Simulation summary

At the r²SCAN level, TiV6Ge6 (P6/mmm) shows a conventional cell volume (13 atoms) of 192.8 Å³ and a volume per atom of 14.83 Å³.
According to GGA-PBEsol, NbPd$_2$Cu (#123) has a conventional cell volume of 58.15 Å³, a number of formula units Z of 1 and a volume per atom of 14.54 Å³.
At the PBE+U level, K$_3$VB$_2$O$_6$ (#58) shows a conventional cell volume of 320.4 Å³, a number of atoms in the cell of 24 and a volume per atom of 13.35 Å³.
According to r²SCAN+U, LiCo$_2$F$_6$ (#102) has a conventional cell volume of 194.9 Å³ and a number of atoms in the cell of 18.
According to r²SCAN, Mn2Co2As2N (I4/mmm) has a conventional cell volume (Z = 2) of 189.0 Å³.
At the r²SCAN level, TcFe$_4$ (#69) shows a conventional cell volume (Z = 4) of 247.6 Å³ and a volume per atom of 12.38 Å³.
At the SevenNet-0 (machine-learned potential) level, ScAl$_3$O$_6$ (#146) shows a conventional cell volume (hexagonal axes) of 283.5 Å³ and a number of atoms in the cell of 30.
According to MACE-MPA-0 (machine-learned potential), CdMnSe$_2$ (#166) has a conventional cell volume (hexagonal axes, 12 atoms) of 266.3 Å³.
According to r²SCAN, LiNO3 (R-3c) has a conventional cell volume (hexagonal axes, Z = 6) of 284.4 Å³ and a volume per atom of 9.480 Å³.
At the WC level, In$_3$AsSb$_2$ (#156) shows a conventional cell volume of 198.0 Å³, a number of formula units Z of 1 and a volume per atom of 33.00 Å³.
At the r²SCAN level, MoMgB4 (Pbam, orthorhombic) shows a conventional cell volume (24 atoms) of 233.3 Å³.
At the GGA-PBEsol level, PbSiC$_2$ (#156) shows a conventional cell volume (8 atoms) of 112.1 Å³.
According to GGA-PBEsol, Sn$_3$Ge$_3$Se$_5$Te (#99) has a conventional cell volume of 298.1 Å³ and a number of formula units Z of 1.
According to r²SCAN, Cd$_5$Cu (#123) has a conventional cell volume (Z = 1) of 118.5 Å³.
According to DFT-LDA, CuSn (#191) has a conventional cell volume of 109.1 Å³ and a number of atoms in the cell of 6.
At the PET-OMat-S (machine-learned potential) level, monoclinic Ag$_2$CO$_3$ shows a conventional cell volume (Z = 2) of 162.4 Å³.
According to GGA-PBEsol, ScHf$_2$Ir$_3$ (#123) has a conventional cell volume (Z = 1) of 100.6 Å³.
At the r²SCAN level, MgTe (#216) shows a conventional cell volume of 270.3 Å³ and a number of atoms in the cell of 8.
According to r²SCAN, Sc$_3$MnS$_4$ (#221) has a conventional cell volume of 141.1 Å³ and a number of formula units Z of 1.
At the PET-OMat-S (machine-learned potential) level, Ta$_2$VP$_3$ (#174) shows a conventional cell volume (6 atoms) of 102.4 Å³ and a volume per atom of 17.06 Å³.
At the DFT-LDA level, FeNi$_2$Te$_4$ (#227) shows a conventional cell volume (56 atoms) of 1152 Å³.
At the r²SCAN+rVV10 level, CsKNa$_2$I$_4$ (#10) shows a conventional cell volume (8 atoms) of 325.7 Å³ and a volume per atom of 40.71 Å³.
At the r²SCAN+rVV10 level, K$_3$TlNbO$_3$F$_3$ (#161) shows a conventional cell volume (hexagonal axes) of 1173 Å³ and a number of formula units Z of 6.
At the r²SCAN+U level, La$_2$AlCrO$_6$ (#12) shows a conventional cell volume (Z = 2) of 227.0 Å³.